Computed values

Calculations on orthorhombic InAl3PAs3 (Pmm2, #25) (under uniaxial strain of -1% in the [010] direction) with PBEsol yield a lowest Γ-point phonon frequency excluding acoustic modes (imaginary reported as negative) of 55.32 cm^-1.